Computed values

TiGe2O6 (space group C2/c, No. 15) was studied in DFT-r2SCAN, where its average volume per atom equals 12.9 Å3/atom.